Simulation summary

HISS run on LiSc4Ir2 in R-3m (remark: doubtful: it relaxed to a cell whose proportions differ from the given one's by over 8%) finished: volume of the conventional unit cell (hexagonal axes, Z = 3) = 402.5 Å³
r2SCAN run on Ni2SrGe2 in Fmmm, orthorhombic finished: volume of the conventional unit cell = 356.9 Å³, number of formula units Z = 4
PBEsol run on GaPSSe3 in P1, triclinic finished: volume of the conventional unit cell = 147.5 Å³, number of formula units Z = 1, volume per atom = 24.58 Å³
PBEsol run on Sn2LuCsO6 in I-42m, tetragonal finished: volume of the conventional unit cell (Z = 2) = 267.7 Å³
HSE06 run on YK3Cl6 in R-3, rhombohedral finished: volume of the conventional unit cell (hexagonal axes) = 1003 Å³, number of formula units Z = 3
r2SCAN run on Al2Co3Mo3 in R32, rhombohedral finished: volume of the conventional unit cell (hexagonal axes) = 317.6 Å³, number of atoms in the cell = 24
HISS run on In2Ti4CO in P-3m1, trigonal finished: volume of the conventional unit cell (Z = 1) = 114.4 Å³
PBEsol run on NiTi2Si2 in P4/mbm, tetragonal finished: volume of the conventional unit cell = 135.6 Å³, number of atoms in the cell = 10, volume per atom = 13.56 Å³
r2SCAN run on Co3Hf2As in P6_3/mmc, hexagonal finished: volume of the conventional unit cell (Z = 2) = 163.8 Å³
PET-OMat-S (machine-learned potential) run on CoMg3Ca4S8 in Fmm2, orthorhombic finished: volume of the conventional unit cell = 1341 Å³, number of formula units Z = 4
r2SCAN run on V3Au2 in I4/mmm finished: volume of the conventional unit cell = 148.5 Å³, number of formula units Z = 2, volume per atom = 14.85 Å³
r2SCAN run on V8Pd in I4/mmm finished: volume of the conventional unit cell = 241.6 Å³, number of formula units Z = 2
rev-vdW-DF2 run on FeSCl in C2/m, monoclinic finished: volume of the conventional unit cell (12 atoms) = 209.1 Å³, volume per atom = 17.43 Å³
mBEEF run on TlMgRbF4 in I4mm, tetragonal finished: volume of the conventional unit cell = 236.0 Å³, number of formula units Z = 2
PBEsol run on Ni2PtCoSi4 in Pmm2, orthorhombic finished: volume of the conventional unit cell = 96.26 Å³, number of atoms in the cell = 8
PET-MAD-S 1.6+D3(BJ) (machine-learned potential) run on cinnabar (mercuric sulfide) finished: volume of the conventional unit cell = 143.6 Å³, number of formula units Z = 3
r²SCAN+rVV10 run on Si6O7Cl10 in P21/m finished: volume of the conventional unit cell = 965.1 Å³, number of formula units Z = 2
r²SCAN+D4 run on GaGeTe2 in P3m1, trigonal finished: volume of the conventional unit cell (Z = 2) = 242.6 Å³, volume per atom = 30.33 Å³
MACE-MPA-0+D3(BJ) (machine-learned potential) run on ordered W0.5Mo0.5S2 in P-6m2, hexagonal finished: volume of the conventional unit cell = 107.2 Å³, number of atoms in the cell = 6, volume per atom = 17.87 Å³
r²SCAN+rVV10 run on antifluorite lithium sulphide in Fm-3m, cubic finished: volume of the conventional unit cell = 182.5 Å³, number of atoms in the cell = 12
PET-OMAD-S (machine-learned potential) run on Pb2SSe in R-3m, rhombohedral finished: volume of the conventional unit cell (hexagonal axes) = 324.6 Å³, number of formula units Z = 3
PBEsol run on GaTl2AgF6 in P-3m1, trigonal finished: volume of the conventional unit cell = 184.5 Å³, number of formula units Z = 1
vdW-DF2 run on Fe4AsP in Imma, orthorhombic (remark: not the ground state) finished: volume of the conventional unit cell = 321.2 Å³, number of formula units Z = 4
PET-OMAD-S (machine-learned potential) run on Mo6Ta in Fmmm, orthorhombic finished: volume of the conventional unit cell = 437.4 Å³, number of formula units Z = 4
PBEsol run on Sn7Co2Ca in I4/mmm, tetragonal finished: volume of the conventional unit cell = 430.8 Å³, number of atoms in the cell = 20
r2SCAN run on SnGaBa4 in P-1, triclinic finished: volume of the conventional unit cell = 2172 Å³, number of atoms in the cell = 48
PBEsol run on SnSiO4 in Pc finished: volume of the conventional unit cell = 207.4 Å³, number of formula units Z = 2
r²SCAN+rVV10 run on TlH5P2O8 in C2/c, monoclinic finished: volume of the conventional unit cell = 711.0 Å³, number of formula units Z = 4
LDA run on InAsS4 in I-4, tetragonal finished: volume of the conventional unit cell (Z = 2) = 281.2 Å³, volume per atom = 23.44 Å³
rVV10 run on Bi4InSe7 in P-3m1, trigonal finished: volume of the conventional unit cell (Z = 1) = 353.3 Å³
GFN1-xTB (tight binding) run on Al2GaIn2P5 in Cm, monoclinic finished: volume of the conventional unit cell = 466.7 Å³, number of atoms in the cell = 20
HSE06 run on LiCsTe in P-6m2, hexagonal finished: volume of the conventional unit cell (3 atoms) = 112.8 Å³